{"compound": "Hf₂Ti₂Al₃", "space_group": "P6/mmm, no. 191", "method": "mBEEF", "cell volume V (Z = 1) [Å³]": 122.7, "volume per atom [Å³]": 17.53}
{"compound": "TaPt12Al3", "space_group": "P4/mmm", "method": "DFT (r2SCAN)", "cell volume V [Å³]": 239.2, "number of formula units Z": 1}
{"compound": "Ru", "space_group": "Cmcm, no. 63", "method": "DFT (r2SCAN)", "cell volume V [Å³]": 53.97, "number of atoms in the cell": 4}
{"compound": "Mn₂FePtNi₄", "space_group": "Pmm2, no. 25", "method": "DFT (PBEsol)", "cell volume V (8 atoms) [Å³]": 91.59}